{"compound": "TiRh2", "space_group": "#10", "method": "r2SCAN", "unit cell volume (Z = 2) [Å³]": 85.37, "volume per atom [Å³]": 14.23}
{"compound": "YMg5", "space_group": "#191", "method": "PBEsol", "unit cell volume [Å³]": 147.5, "number of atoms in the cell": 6}
{"compound": "2H-SiC", "space_group": "#186", "method": "CHGNet 0.3.0 (machine-learned potential)", "unit cell volume [Å³]": 42.05, "number of formula units Z": 2, "volume per atom [Å³]": 10.51}
{"compound": "NbCu2", "space_group": "I4/mmm", "method": "HSE06", "unit cell volume [Å³]": 83.58, "number of atoms in the cell": 6}